Simulation summary

[r²SCAN+rVV10] triclinic BiKGe2Cl8 (P-1, #2): germanium 4s band centre (filled states only, valence band top at zero) = -5.44 eV, 4p-projected electron count per Ge site in the occupied bands = 1.6, 3p-projected electron count per Cl site in the occupied bands = 5.4, chlorine 3p band centre (filled states only, valence band top at zero) = -2.30 eV
[PET-OMAD-S (machine-learned potential)] TaRh (Pmma): lowest Γ-point phonon frequency excluding acoustic modes (imaginary reported as negative) = 56.22 cm^-1
[DD-RSH-CAM] monoclinic Ga2Ag2TeS3 (C2, #5), point defect V_Ag (remark: further charges may be stable): (0/-) charge transition level above the VBM = 0.30 eV, (0/-) charge transition level below the CBM = 2.03 eV
[r²SCAN+rVV10] MnZrSe3 (P21/m), at 300 K: cubic-to-harmonic force ratio in percent at classical thermal displacements = 20, percentage of the inverse lifetime of heat-carrying phonons due to four-phonon collisions = 13, coherences' conductivity κC as a percentage of total lattice thermal conductivity = 11
[r²SCAN] Mg2Ga4Ge (I4/mmm): resistivity–mean free path product along the worst axis = 42.4 ×10⁻¹⁶ Ω m²
[r²SCAN+rVV10] orthorhombic Zr3AlN(001)/orthorhombic CuTe(001): interfacial work of separation = 1.75 J/m^2, shortest interfacial contact distance = 2.87 Å, contact potential difference Φ(Zr3AlN) − Φ(CuTe) = -1.12 eV
[r²SCAN+rVV10] monoclinic LaSb2P (Pm, #6): Fermi-level density of states = 0.012 per eV per atom
[r²SCAN] monoclinic Au4Pd2Hf (C2/m, #12): unscreened free-carrier plasma energy ħω_p = 4.42 eV, minimum Drude plasma frequency over polarization directions = 3.75 eV, total solar absorptance of an opaque surface = 43 %, visible transmittance T_vis at a film thickness of 10 nm = 22 %, bandwidth of hyperbolic dispersion = 0.00 eV, mean imaginary part of the interband dielectric function from 800 to 2500 nm = 32
[r²SCAN+rVV10] MgIn5Te8 (C2) (remark: metallic, and in good metals electrons carry most of the heat): longitudinal speed of sound = 2.34 km s⁻¹, transverse wave speed cT = 1.12 km s⁻¹, average acoustic velocity = 1.26 km s⁻¹, Debye temperature θD = 113 K, minimum lattice thermal conductivity = 0.23 W/mK
[r²SCAN] Ba2MgGa2 (C2/m): absorptive part of the interband relative permittivity at 0.5 eV = 38, absorptive part of the interband relative permittivity at 0.75 eV = 28, absorptive part of the interband relative permittivity at 1 eV = 26, absorptive part of the interband relative permittivity at 1.25 eV = 21, absorptive part of the interband relative permittivity at 1.5 eV = 17, absorptive part of the interband relative permittivity at 2 eV = 17
[r²SCAN] trigonal In4Se5 (P-3m1, #164): heat of formation = -0.6 eV/atom
[r²SCAN] tetragonal Au12Pd3V (P4/mmm, #123), neutral vanadium-on-Au antisite (site 2 of 5), 32-atom simulation cell: electron spin polarization in an energy window around EF = 26.27 %, total spin magnetic moment of the cell = 8.92 μ_B, highest spin magnetic moment among all atomic sites = 2.608 μ_B
[PET-MAD-S 1.6 (machine-learned potential)] tetragonal NbTi3CN3 (P4mm, #99) (remark: without LO-TO splitting): highest-frequency Γ mode without LO–TO splitting = 635 cm^-1
[r²SCAN+rVV10] cubic Sc3AsSe3 (Pm-3m, #221): heat of formation = -1.8 eV/atom
[r²SCAN] monoclinic Al7MgAg8O16 (C2/m, #12) (remark: the magnetic order is undecided): magnetization M = 0.0 μ_B/atom
[r²SCAN] monoclinic Hf5P6 (C2/m, #12): heat of formation = -1.3 eV/atom
[r²SCAN+rVV10] monoclinic BaKBO3 (C2/m, #12): B0 = 71 GPa
[ensemble Monte Carlo (on r²SCAN's valleys corrected by HSE06, with an input set by hand)] scheelite strontium tungstate (I41/a, #88), bands: hse06, direction: fastest, kelvin: 300, field: 300, length: 50, deformation: 0.5 (remark: with an input chosen by hand): maximum electron drift velocity = 0.47 10⁷ cm/s, field E at which electron vd reaches 90% of v_max = 2100 kV/cm, electron drift velocity reduction from E_peak to 2E_peak = 9 %, electron drift velocity at 300 kV/cm = 0.11 10⁷ cm/s, mean electron energy ⟨E⟩ (F = 300 kV/cm) = 0.046 eV, electron v_avg from x = 0 to 50 nm under an applied field of 300 kV/cm = 0.106 10⁷ cm/s
[r²SCAN] tetragonal Ga5RhY (P4/mmm, #123): Y 4d partial density of states at the Fermi level per eV per Y atom = 0.30, Rh 4d partial density of states at the Fermi level per eV per Rh atom = 0.27, Ga 4s partial density of states at the Fermi level per eV per Ga atom = 0.041, Ga 4p partial density of states at the Fermi level per eV per Ga atom = 0.19
[r²SCAN] rhombohedral La6TeO12 (R-3, #148), calculated at 600 K: median mean free path of heat-carrying phonons = 18 nm, median group velocity of heat-carrying phonons = 2.7 km s⁻¹, median heat-carrier lifetime = 7.0 ps
[r²SCAN] Rb2W3O9(TeO3) (P31c), at 600 K: intragranular κ_lat along the a axis (grain size 100 nm) = 1.1 W/mK, lattice thermal conductivity along the b axis within a single 100 nm grain = 1.1 W/mK, c-axis lattice thermal conductivity of a single 100 nm grain = 0.48 W/mK
[PBEsol] orthorhombic Sn2PbSe3 (Immm, #71) (remark: without LO-TO splitting): highest-frequency Γ mode without LO–TO splitting = 135 cm^-1
[r²SCAN] 14H-SiC (P3m1), at 300 K: frequency at 50% cumulative lattice thermal conductivity for 100 nm grains = 298 cm^-1, frequency at 90% cumulative lattice thermal conductivity for 100 nm grains = 459 cm^-1
[r²SCAN] orthorhombic Pd2SmGe (Pnma, #62): resistivity–mean free path product along the worst axis = 56.0 ×10⁻¹⁶ Ω m²
[HSE06] amorphous La2Hf2O7, Nb on Hf's site, mean over sites (remark: this method failed its lab check; a learned potential made the glass): (+/0) charge transition level above the VBM = 3.88 eV, (+/0) charge transition level below the CBM = 1.45 eV, (0/-) charge transition level above the VBM = 4.52 eV, (0/-) charge transition level below the CBM = 0.81 eV
[r²SCAN] orthorhombic TaZrSi3S (Cmcm, #63): shear modulus μ = 89 GPa, elastic modulus = 223 GPa
[r²SCAN] cubic Ga3In3Mg4 (I-43d, #220): absorptive part of the interband relative permittivity at 3 eV = 8.9, absorptive part of the interband relative permittivity at 5 eV = 1.9
[LDA] orthorhombic Al2MnNb (Imm2, #44): volume = 14 Å^3/atom
[MS2] orthorhombic distrontium germanide (Pnma, #62): electron effective mass m* = 0.24 m0
[r²SCAN] cubic Ir4MgCa (F-43m, #216): heat of formation = -0.4 eV/atom
[r²SCAN] tetragonal Be2Ho2GeO7 (P-421m, #113) (remark: 4f levels left out): convex hull distance ΔE_hull = 0.0 meV per atom, crystallographic density Dx = 6.86 g/cc
[r²SCAN] tetragonal AgLa2LiO2Se2 (P-4m2, #115): convex hull distance ΔE_hull = 2 meV per atom, E_coh = 5.33 eV/atom, crystallographic density Dx = 6.17 g/cc